PBEsol on HSE06 bands with spin–orbit coupling gives ReAlSn [I4mm, No. 107] a hole mobility at 300 K (mean over directions) of 130.6 cm²/(V s), a hole mobility at 300 K (in the basal plane) of 192.3 cm²/(V s), a hole mobility at 300 K (along c) of 7.264 cm²/(V s), an electron mobility at 300 K (mean over directions) of 231.4 cm²/(V s), an electron mobility at 300 K (in the basal plane) of 183.5 cm²/(V s) and an electron mobility at 300 K (along c) of 327.1 cm²/(V s).